DFT-HSE06 predicts that ordered Zr0.5Ti0.5RuIrAl [P-4m2, #115] (elements: Ti and Zr) has an energy of the cheapest swap of Ti and Zr of 0.04 eV.